* TiV$_2$Te$_6$ (C2/m): r²SCAN+rVV10 magnetization 0.16 T, electron spin polarisation at ε$_F$ 43 %
* C$_{10}$H$_{10}$CuN$_6$O$_6$ (P-1): r²SCAN+rVV10 magnetization 0.034 T
* La$_8$ScMg$_2$ (C2/m): DFT (r2SCAN) magnetization 0.010 T, electron spin polarisation at ε$_F$ -8 %
* MnCoNi$_4$ (Pmmm): DFT (r2SCAN) magnetization 1.43 T, electron spin polarisation at ε$_F$ -64 %